Within r²SCAN+rVV10, K3CeNp3S8 (R-3m) is found to have a Fermi-level DOS projected onto Ce 5d orbitals (per eV per Ce atom) of 0.048, a Fermi-level DOS projected onto Ce 4f orbitals (per eV per Ce atom) of 4.77, a Fermi-level DOS projected onto Np 6d orbitals (per eV per Np atom) of 0.057, a Fermi-level DOS projected onto Np 5f orbitals (per eV per Np atom) of 0.85 and a Fermi-level DOS projected onto S 3p orbitals (per eV per S atom) of 0.097.
triclinic Pd₅Pt₅Au₂ (P1̄) was studied in r²SCAN, where its Fermi-level DOS projected onto Pd 4d orbitals (per eV per Pd atom) equals 1.33, its Fermi-level DOS projected onto Pt 5d orbitals (per eV per Pt atom) equals 1.61 and its Fermi-level DOS projected onto Au 5d orbitals (per eV per Au atom) equals 0.42.
tetragonal Ce₂CrIrP₂O₂ (P4̄m2) was studied in r²SCAN, where its Fermi-level DOS projected onto Ce 5d orbitals (per eV per Ce atom) equals 0.14, its Fermi-level DOS projected onto Ce 4f orbitals (per eV per Ce atom) equals 1.95, its Fermi-level DOS projected onto Cr 3d orbitals (per eV per Cr atom) equals 0.35, its Fermi-level DOS projected onto Ir 5d orbitals (per eV per Ir atom) equals 0.39, its Fermi-level DOS projected onto P 3p orbitals (per eV per P atom) equals 0.16 and its Fermi-level DOS projected onto O 2p orbitals (per eV per O atom) equals 0.038.
Within r²SCAN, Ti6InSn (Amm2) is found to have a Fermi-level DOS projected onto Ti 3d orbitals (per eV per Ti atom) of 1.03, a Fermi-level DOS projected onto In 5s orbitals (per eV per In atom) of 0.010, a Fermi-level DOS projected onto In 5p orbitals (per eV per In atom) of 0.29, a Fermi-level DOS projected onto Sn 5s orbitals (per eV per Sn atom) of 0.008 and a Fermi-level DOS projected onto Sn 5p orbitals (per eV per Sn atom) of 0.17.
rhombohedral CsLiAuSb (R3m) was studied in r²SCAN+rVV10, where its Fermi-level DOS projected onto Au 5d orbitals (per eV per Au atom) equals 0.013, its Fermi-level DOS projected onto Sb 5s orbitals (per eV per Sb atom) equals 0.001 and its Fermi-level DOS projected onto Sb 5p orbitals (per eV per Sb atom) equals 0.055.
tetragonal MgTi₃Pd₁₂ (P4/mmm) was studied in r²SCAN, where its Fermi-level DOS projected onto Ti 3d orbitals (per eV per Ti atom) equals 0.49 and its Fermi-level DOS projected onto Pd 4d orbitals (per eV per Pd atom) equals 0.33.
Within r²SCAN, orthorhombic Sr₃MgIn₂ (Cmmm) is found to have a Fermi-level DOS projected onto Sr 4d orbitals (per eV per Sr atom) of 0.55, a Fermi-level DOS projected onto In 5s orbitals (per eV per In atom) of 0.026 and a Fermi-level DOS projected onto In 5p orbitals (per eV per In atom) of 0.81.
Within r²SCAN, orthorhombic VMo₂B₄ (Immm) is found to have a Fermi-level DOS projected onto V 3d orbitals (per eV per V atom) of 0.79, a Fermi-level DOS projected onto Mo 4d orbitals (per eV per Mo atom) of 0.63 and a Fermi-level DOS projected onto B 2p orbitals (per eV per B atom) of 0.072.
Within r²SCAN, orthorhombic Ca₆Pd₂Al (Immm) is found to have a Fermi-level DOS projected onto Ca 3d orbitals (per eV per Ca atom) of 0.44, a Fermi-level DOS projected onto Pd 4d orbitals (per eV per Pd atom) of 0.091 and a Fermi-level DOS projected onto Al 3p orbitals (per eV per Al atom) of 0.76.
tetragonal PuPt₂In₇ (I4/mmm) was studied in r²SCAN, where its Fermi-level DOS projected onto Pu 6d orbitals (per eV per Pu atom) equals 0.55, its Fermi-level DOS projected onto Pu 5f orbitals (per eV per Pu atom) equals 2.74, its Fermi-level DOS projected onto Pt 5d orbitals (per eV per Pt atom) equals 0.19, its Fermi-level DOS projected onto In 5s orbitals (per eV per In atom) equals 0.045 and its Fermi-level DOS projected onto In 5p orbitals (per eV per In atom) equals 0.33.
Within r²SCAN, La2IrZn2 (C2/m) is found to have a Fermi-level DOS projected onto La 5d orbitals (per eV per La atom) of 0.96, a Fermi-level DOS projected onto La 4f orbitals (per eV per La atom) of 0.10, a Fermi-level DOS projected onto Ir 5d orbitals (per eV per Ir atom) of 0.25 and a Fermi-level DOS projected onto Zn 3d orbitals (per eV per Zn atom) of 0.010.
monoclinic Y₄GaGeTe₂ (P2/m) was studied in r²SCAN+rVV10, where its Fermi-level DOS projected onto Te 5p orbitals (per eV per Te atom) equals 0.082.
Within r²SCAN, rhombohedral Fe₆Pd₁₂Zn (R3̄) is found to have a Fermi-level DOS projected onto Fe 3d orbitals (per eV per Fe atom) of 0.92, a Fermi-level DOS projected onto Pd 4d orbitals (per eV per Pd atom) of 0.28 and a Fermi-level DOS projected onto Zn 3d orbitals (per eV per Zn atom) of 0.010.
hexagonal Nb₄SnC₂S (P6̄m2) was studied in r²SCAN, where its Fermi-level DOS projected onto Nb 4d orbitals (per eV per Nb atom) equals 0.60, its Fermi-level DOS projected onto Sn 5s orbitals (per eV per Sn atom) equals 0.032, its Fermi-level DOS projected onto Sn 5p orbitals (per eV per Sn atom) equals 0.23, its Fermi-level DOS projected onto C 2p orbitals (per eV per C atom) equals 0.076 and its Fermi-level DOS projected onto S 3p orbitals (per eV per S atom) equals 0.075.
monoclinic Ba₂In₂As₂P (C2/m) was studied in r²SCAN+rVV10, where its Fermi-level DOS projected onto Ba 5d orbitals (per eV per Ba atom) equals 0.13, its Fermi-level DOS projected onto In 5s orbitals (per eV per In atom) equals 0.071, its Fermi-level DOS projected onto In 5p orbitals (per eV per In atom) equals 0.20, its Fermi-level DOS projected onto As 4s orbitals (per eV per As atom) equals 0.004, its Fermi-level DOS projected onto As 4p orbitals (per eV per As atom) equals 0.51 and its Fermi-level DOS projected onto P 3p orbitals (per eV per P atom) equals 0.41.
Within r²SCAN, monoclinic BaMg₃Pb₂ (C2/m) is found to have a Fermi-level DOS projected onto Ba 5d orbitals (per eV per Ba atom) of 0.28, a Fermi-level DOS projected onto Pb 6s orbitals (per eV per Pb atom) of 0.031 and a Fermi-level DOS projected onto Pb 6p orbitals (per eV per Pb atom) of 0.32.